crystal	symmetry	theory	total magnetic moment [μB/formula unit]
MgFeO4	P2/c	DFT (r2SCAN)	0.00